Computed values

rhombohedral Al₂O₃(0001)/Ta(111) stack by r²SCAN+rVV10 (remark: this method missed its lab check) → total (electronic + ionic) dielectric constant of the film's bulk phase along the interface normal 11.2, optical dielectric constant of the film's bulk crystal along the film normal 3.08
YScO₃(001)/Fe(110) stack by r²SCAN+rVV10 (remark: this method missed its lab check) → total (electronic + ionic) dielectric constant of the film's bulk phase along the interface normal 23.9, optical dielectric constant of the film's bulk crystal along the film normal 4.44
tetragonal ZrO₂(101)/WN(0001) stack by r²SCAN+rVV10 (remark: this method missed its lab check) → total (electronic + ionic) dielectric constant of the film's bulk phase along the interface normal 49.9, optical dielectric constant of the film's bulk crystal along the film normal 5.11
ferroelectric orthorhombic HfO₂(100)/ZrN(100) stack by r²SCAN+rVV10 (remark: this method missed its lab check) → total (electronic + ionic) dielectric constant of the film's bulk phase along the interface normal 18.5, optical dielectric constant of the film's bulk crystal along the film normal 4.67